{"formula": "TiS2", "sg": "R-3m", "xc": "r²SCAN+rVV10 shifted to the HSE06 gap", "computed energy difference ΔE (absorption onset minus band gap) [eV]": 0.56, "direct optical absorption onset E_onset at 10 μm⁻¹ [eV]": 1.24, "direct contribution to the absorption coefficient at 589 nm [per μm]": 28, "η_max of an ideal 0.5 μm thick solar cell (direct transitions only) [%]": 11.9}
{"formula": "C4H12CaO10", "sg": "P-1", "case": "N on O's site, site 2i at 0.18 0.52 0.41", "xc": "r²SCAN+rVV10 with HSE06 band edges", "remark": "further charges may be stable", "(+/-) CTL above the VBM [eV]": 2.43, "(+/-) CTL below the CBM [eV]": 3.71}
{"formula": "TlNpH2Cl8", "sg": "P-1", "xc": "r²SCAN+rVV10 shifted to the HSE06 gap", "principal refractive index at 589 nm (44° from b)": 1.90, "n(589 nm) at 39° from the a axis": 1.94, "principal refractive index at 589 nm (axis inclined 29° to c)": 2.02}
{"formula": "triclinic Bi3NaO10V2", "sg": "P1, triclinic", "xc": "r2SCAN", "distance to the convex hull [meV per atom]": 0.0, "crystal binding energy relative to isolated atoms [eV atom⁻¹]": 4.86, "density [g/cc]": 6.30, "ΔE_f with SOC [eV atom⁻¹]": -1.917}
{"formula": "orthorhombic AlFe2Hf2", "sg": "Cmmm, orthorhombic", "xc": "r2SCAN", "magnitude of the Hf spin magnetic moment with spin-orbit coupling [μ_B]": 0.22, "magnitude of the Fe spin magnetic moment with spin-orbit coupling [μ_B]": 2.11, "net μ_spin (SOC) [μB per formula unit]": 3.24}
{"formula": "Mg2Pt2ZnSi", "sg": "Ibam", "xc": "r2SCAN", "perceptual lightness L*": 85, "CIE a*": 1, "colour coordinate b*": 3, "chroma C*": 3}
{"formula": "hexagonal BHf6Sn2", "sg": "P-62m, hexagonal", "xc": "r2SCAN", "Sn 5p orbital occupancy per atom": 3.0, "occupied Sn 5p band centre relative to E_F [eV]": -2.91}
{"formula": "triclinic C12H12N2O4", "sg": "P-1, triclinic", "xc": "HSE06", "computed E_g [eV]": 4.20}
{"formula": "rhombohedral Ir9Sc2Sr", "sg": "R-3m, rhombohedral", "xc": "r2SCAN", "density of electronic states at ε_F [per eV per atom]": 1.05}
{"formula": "amorphous In20As8Te72", "xc": "r2SCAN", "remark": "a learned potential made the glass", "static dielectric constant": 28.187}
{"formula": "orthorhombic Ca7Fe2Mn6O24Sr", "sg": "Amm2, orthorhombic", "xc": "r²SCAN+U", "Fermi-level DOS projected onto Sr 4d orbitals (per eV per Sr atom)": 0.002, "Fermi-level DOS projected onto Ca 3d orbitals (per eV per Ca atom)": 0.004, "Fermi-level DOS projected onto Mn 3d orbitals (per eV per Mn atom)": 0.033, "Fermi-level DOS projected onto Fe 3d orbitals (per eV per Fe atom)": 0.18, "Fermi-level DOS projected onto O 2p orbitals (per eV per O atom)": 0.071}
{"formula": "trigonal LaPt2ScSi2(0001) slab", "sg": "P-3m1, trigonal", "case": "terminated by half a layer of La over PtSi", "xc": "r2SCAN", "surface energy σ [J m⁻²]": 1.50}
{"formula": "TaTiNb4Si4", "sg": "P4/m", "case": "+1% biaxial strain in the (001) plane, other dimensions held", "xc": "r2SCAN", "lowest zone-center optical phonon frequency (negative if imaginary) [cm⁻¹]": 103.3}
{"formula": "Mg2NiPd", "sg": "P4/mmm", "xc": "r2SCAN", "Ni 3d orbital occupancy per atom": 9.1, "occupied Ni 3d band centre relative to E_F [eV]": -1.76, "Pd 4d orbital occupancy per atom": 9.6, "occupied Pd 4d band centre relative to E_F [eV]": -3.36}
{"formula": "monoclinic AlAsGa3N3", "sg": "Pm, monoclinic", "case": "+2.4% biaxial strain parallel to (001), zero out-of-plane strain", "xc": "r2SCAN", "nearest-neighbor distance averaged over all atoms [Å]": 2.036, "minimum first-shell distance around As [Å]": 2.305, "maximum first-shell bond length around arsenic [Å]": 2.380}
{"formula": "tetragonal Ag2Cu2La", "sg": "I4/mmm, tetragonal", "xc": "r2SCAN", "ρ × λ (worst axis) [×10⁻¹⁶ Ω m²]": 16.4}